First-principles data

C5 Hf2 V2 W1 (R-3m, no. 166)
functional: PBEsol
cell volume (hexagonal axes, 30 atoms): 310.9 Å³
volume per atom: 10.36 Å³

antifluorite Be2C
functional: RPBE
cell volume (Z = 4): 83.79 Å³
volume per atom: 6.983 Å³

Ga2 Ir1 Ni3 (P2/m, no. 10)
functional: r2SCAN
cell volume (Z = 1): 72.90 Å³
volume per atom: 12.15 Å³

Ge1 Pd1 Pt1 Si1 (Pm, no. 6)
functional: MACE-MPA-0 (machine-learned potential)
cell volume (Z = 2): 126.2 Å³
volume per atom: 15.78 Å³

Zr4Cu4AlGa3 (P-43m)
functional: r2SCAN
cell volume: 212.8 Å³
number of atoms in the cell: 12

Nd1 Ni4 Sc1 (F-43m, no. 216)
functional: r2SCAN
cell volume (Z = 4): 351.1 Å³

Ca1 O2 Zn1 (R3m, no. 160)
functional: PBEsol
cell volume (hexagonal axes): 173.6 Å³
number of formula units Z: 3

Ti3B4C (R-3m)
functional: PBE
cell volume (hexagonal axes, 24 atoms): 215.3 Å³

Co4 Fe7 Pd3 (P4/mmm, no. 123)
functional: PBE
cell volume: 175.9 Å³
number of atoms in the cell: 14

Cd1 F7 Li2 V1 (Imma, no. 74)
functional: PBE+U
cell volume: 571.6 Å³
number of formula units Z: 4
volume per atom: 12.99 Å³

NbPt (P2/m)
functional: SCAN
cell volume (Z = 3): 94.67 Å³

Ba3Al7Si16 (P-43n)
functional: r2SCAN
cell volume: 1185 Å³
number of atoms in the cell: 52

Ge1 Si3 V3 W1 (Pm, no. 6)
functional: PBEsol
cell volume: 108.6 Å³
number of formula units Z: 1

Fe2MnNi4 (Imm2)
functional: r2SCAN
remark: doubtful: it relaxed to a cell whose proportions differ from the given one's by over 8%
cell volume (14 atoms): 159.8 Å³

B1 Ni3 (Pnma, no. 62)
functional: r2SCAN+rVV10
cell volume (Z = 4): 145.1 Å³
volume per atom: 9.070 Å³

WC-type TaC (P-6m2)
functional: optB88-vdW
cell volume (Z = 1): 23.28 Å³

Pt3 W1 (P4/mmm, no. 123)
functional: LDA
cell volume (Z = 1): 59.11 Å³

Li1 Sb1 Se2 (Cm, no. 8)
functional: r2SCAN
cell volume: 194.7 Å³
number of formula units Z: 2
volume per atom: 24.34 Å³

Au1 Li1 Te1 (F-43m, no. 216)
functional: r2SCAN
cell volume (Z = 4): 267.8 Å³
volume per atom: 22.32 Å³

Co4SnSb12 (Im-3)
functional: r2SCAN
cell volume (34 atoms): 763.0 Å³

Al2 Mg1 O4 (Imma, no. 74)
functional: SevenNet-0 (machine-learned potential)
cell volume (Z = 4): 268.1 Å³

SnSi3O8 (Immm)
functional: PBE
cell volume: 220.0 Å³
number of formula units Z: 2

Ag1 Cu2 Ga4 Ir1 (P3m1, no. 156)
functional: r2SCAN
cell volume: 122.5 Å³
number of atoms in the cell: 8

B3 CaO
functional: r2SCAN
cell volume: 141.7 Å³
number of formula units Z: 4

BiO2 (C2/c)
functional: r2SCAN
cell volume: 343.2 Å³
number of atoms in the cell: 24
volume per atom: 14.30 Å³

In3Al2N5 (I-4m2)
functional: PET-OMat-S (machine-learned potential)
cell volume: 273.7 Å³
number of formula units Z: 2
volume per atom: 13.68 Å³

Co1 Fe1 Ni2 (Pmmm, no. 47)
functional: EAM (force field)
cell volume (Z = 1): 44.46 Å³

Pb1 Sn1 Te2 (R-3m, no. 166)
functional: AM05
cell volume (hexagonal axes): 390.0 Å³
number of atoms in the cell: 12

Al2 In1 Sb3 (P3m1, no. 156)
functional: r2SCAN+rVV10
cell volume: 185.5 Å³
number of atoms in the cell: 6

PdPtAgGa (I4/mmm)
functional: HSE06
cell volume (16 atoms): 246.3 Å³
volume per atom: 15.39 Å³

Cl1 Cu1 H2 O1 (Pmma, no. 51)
functional: MACE-MPA-0+D3(BJ) (machine-learned potential)
cell volume (Z = 2): 113.2 Å³

Mg1 Te3 Zn2 (Imm2, no. 44)
functional: r2SCAN
cell volume: 362.8 Å³
number of formula units Z: 2